Calculated properties

r²SCAN predicts that AlHfNbZr (Amm2, #38) has a direction-averaged CLTE at 300 K (full QHA with r2SCAN) of 8.2 10⁻⁶/K, a fraction of the positive contribution to thermal expansion canceled by modes with negative Grüneisen parameters at 300 K (r2SCAN) of 0.00 % and an absolute difference between the r2SCAN mean linear thermal expansion coefficient from 300 to 1000 K and 8 × 10⁻⁶/K of 0.5 10⁻⁶/K.